Ti2Fe2CoPtAl2 (#115) | DFT-r2SCAN | field gradient Vzz (Ti): 0.60 ×10²¹ V/m² | field gradient's asymmetry (Ti): 0.57 | quadrupole coupling size (Ti): 3.58 MHz | highest NQR line (Ti): 0.741 MHz | field gradient Vzz (Co): 1.09 ×10²¹ V/m² | field gradient's asymmetry (Co): 0.65
Sc3NiPd2Ga3 (#189) | DFT-r2SCAN | field gradient Vzz (Sc): 1.17 ×10²¹ V/m² | field gradient's asymmetry (Sc): 0.19 | quadrupole coupling size (Sc): 6.23 MHz | highest NQR line (Sc): 1.33 MHz | field gradient Vzz (Ni): 4.21 ×10²¹ V/m² | field gradient's asymmetry (Ni): 0.00
K3Pu2HfSe6 (#12) | r²SCAN+rVV10 | field gradient Vzz (Hf): -2.05 ×10²¹ V/m² | field gradient's asymmetry (Hf): 0.51 | quadrupole coupling size (Hf): 167 MHz | highest NQR line (Hf): 34.8 MHz
MgMnTeO6 (#163) | r²SCAN+U | field gradient Vzz (Mg): -0.13 ×10²¹ V/m² | field gradient's asymmetry (Mg): 0.01 | quadrupole coupling size (Mg): 0.626 MHz | highest NQR line (Mg): 0.188 MHz | field gradient Vzz (Mn): 0.59 ×10²¹ V/m² | field gradient's asymmetry (Mn): 0.02
UOs2Si2 (#139) | DFT-r2SCAN | field gradient Vzz (Si): 1.39 ×10²¹ V/m² | field gradient's asymmetry (Si): 0.08
CsRb2AlBi2 (#72) | r²SCAN+rVV10 | field gradient Vzz (Cs): -14.7 ×10²¹ V/m² | field gradient's asymmetry (Cs): 0.07 | quadrupole coupling size (Cs): 1.22 MHz | highest NQR line (Cs): 0.262 MHz | field gradient Vzz (Rb): -5.37 ×10²¹ V/m² | field gradient's asymmetry (Rb): 0.60
ordered Sr0.5Ca0.5Cu (#160) | r²SCAN+rVV10 | field gradient Vzz (Sr): -1.96 ×10²¹ V/m² | field gradient's asymmetry (Sr): 0.00 | quadrupole coupling size (Sr): 14.4 MHz | highest NQR line (Sr): 2.40 MHz | field gradient Vzz (Ca): 0.05 ×10²¹ V/m² | field gradient's asymmetry (Ca): 0.00
K2Cu3RuF12 (#166) | r²SCAN+U | field gradient Vzz (K): 0.40 ×10²¹ V/m² | field gradient's asymmetry (K): 0.03 | quadrupole coupling size (K): 0.581 MHz | highest NQR line (K): 0.291 MHz | field gradient Vzz (Cu): -22.1 ×10²¹ V/m² | field gradient's asymmetry (Cu): 0.10
La2Pd3ZnP4 (#115) | DFT-r2SCAN | field gradient Vzz (La): 1.92 ×10²¹ V/m² | field gradient's asymmetry (La): 0.47 | quadrupole coupling size (La): 9.59 MHz | highest NQR line (La): 2.01 MHz | field gradient Vzz (Zn): -0.67 ×10²¹ V/m² | field gradient's asymmetry (Zn): 0.00
Cs2PaW3O12 (#166) | DFT-r2SCAN | field gradient Vzz (Cs): -0.56 ×10²¹ V/m² | field gradient's asymmetry (Cs): 0.00 | quadrupole coupling size (Cs): 0.046 MHz | highest NQR line (Cs): 0.010 MHz | field gradient Vzz (W): -11.3 ×10²¹ V/m² | field gradient's asymmetry (W): 0.86
YZr2B6 (#191) | DFT-r2SCAN | field gradient Vzz (Y): 1.62 ×10²¹ V/m² | field gradient's asymmetry (Y): 0.00 | field gradient Vzz (Zr): 3.88 ×10²¹ V/m² | field gradient's asymmetry (Zr): 0.00 | quadrupole coupling size (Zr): 16.5 MHz | highest NQR line (Zr): 4.96 MHz
InHCl (#139) | r²SCAN+rVV10 | field gradient Vzz (In): -6.87 ×10²¹ V/m² | field gradient's asymmetry (In): 0.00 | quadrupole coupling size (In): 128 MHz | highest NQR line (In): 21.4 MHz | field gradient Vzz (H): 3.15 ×10²¹ V/m² | field gradient's asymmetry (H): 0.00
Pt5Cu3 (#166) | DFT-r2SCAN | field gradient Vzz (Cu): 1.97 ×10²¹ V/m² | field gradient's asymmetry (Cu): 0.42 | quadrupole coupling size (Cu): 10.5 MHz | highest NQR line (Cu): 5.40 MHz
RbZn(HSeO3)2Br (P2/c) | DFT-r2SCAN | field gradient Vzz (Se): -38.8 ×10²¹ V/m² | field gradient's asymmetry (Se): 0.33 | field gradient Vzz (Br): 19.0 ×10²¹ V/m² | field gradient's asymmetry (Br): 0.19 | quadrupole coupling size (Br): 142 MHz | highest NQR line (Br): 71.4 MHz
RbPa2SbS8 (Cm) | r²SCAN+rVV10 | field gradient Vzz (Sb): -24.8 ×10²¹ V/m² | field gradient's asymmetry (Sb): 0.92 | quadrupole coupling size (Sb): 326 MHz | highest NQR line (Sb): 87.2 MHz
C8H4O4Zn (#14) | r²SCAN+rVV10 | field gradient Vzz (Zn): -4.21 ×10²¹ V/m² | field gradient's asymmetry (Zn): 0.59 | quadrupole coupling size (Zn): 12.4 MHz | highest NQR line (Zn): 3.51 MHz
CsRbNpBr6 (#163) | r²SCAN+U | field gradient Vzz (Cs): 3.40 ×10²¹ V/m² | field gradient's asymmetry (Cs): 0.00 | quadrupole coupling size (Cs): 0.282 MHz | highest NQR line (Cs): 0.060 MHz | field gradient Vzz (Rb): 2.57 ×10²¹ V/m² | field gradient's asymmetry (Rb): 0.00
La5Sb3 (#193) | r²SCAN+rVV10 | field gradient Vzz (Sb): 5.36 ×10²¹ V/m² | field gradient's asymmetry (Sb): 0.73 | quadrupole coupling size (Sb): 70.4 MHz | highest NQR line (Sb): 19.5 MHz
NiCo2Te6 (#162) | r²SCAN+rVV10 | field gradient Vzz (Ni): 1.35 ×10²¹ V/m² | field gradient's asymmetry (Ni): 0.00 | quadrupole coupling size (Ni): 5.30 MHz | highest NQR line (Ni): 2.65 MHz | field gradient Vzz (Co): 2.03 ×10²¹ V/m² | field gradient's asymmetry (Co): 0.00
Ca6GaN5 (#193) | DFT-r2SCAN | field gradient Vzz (Ca): 2.98 ×10²¹ V/m² | field gradient's asymmetry (Ca): 0.57 | quadrupole coupling size (Ca): 2.94 MHz | highest NQR line (Ca): 0.609 MHz | field gradient Vzz (Ga): 22.4 ×10²¹ V/m² | field gradient's asymmetry (Ga): 0.00
SrMnO2Cl (#63) | r²SCAN+U | field gradient Vzz (Sr): 3.22 ×10²¹ V/m² | field gradient's asymmetry (Sr): 0.24 | quadrupole coupling size (Sr): 23.7 MHz | highest NQR line (Sr): 3.93 MHz | field gradient Vzz (Mn): 10.9 ×10²¹ V/m² | field gradient's asymmetry (Mn): 0.10
MnCoPt6 (#12) | DFT-r2SCAN | field gradient Vzz (Mn): -0.33 ×10²¹ V/m² | quadrupole coupling size (Mn): 2.61 MHz | highest NQR line (Mn): 0.783 MHz | field gradient Vzz (Co): 5.70 ×10²¹ V/m² | field gradient's asymmetry (Co): 0.01
Ti2VAl3 (#65) | DFT-r2SCAN | field gradient Vzz (Ti): 2.62 ×10²¹ V/m² | field gradient's asymmetry (Ti): 0.13 | quadrupole coupling size (Ti): 15.6 MHz | highest NQR line (Ti): 3.35 MHz | field gradient Vzz (V): -1.41 ×10²¹ V/m² | field gradient's asymmetry (V): 0.81
NiCu2Zn (#12) | DFT-r2SCAN | field gradient Vzz (Ni): 1.82 ×10²¹ V/m² | field gradient's asymmetry (Ni): 0.17 | quadrupole coupling size (Ni): 7.15 MHz | highest NQR line (Ni): 3.59 MHz | field gradient Vzz (Cu): 0.42 ×10²¹ V/m² | field gradient's asymmetry (Cu): 0.26